DFT results

Ca2 O16 Zr7 (space group R-3) by DFT (r2SCAN) => strongest infrared line 346 cm-1, strongest infrared line's intensity 5774 km/mol, total infrared intensity 29556 km/mol, highest polar longitudinal frequency 746 cm-1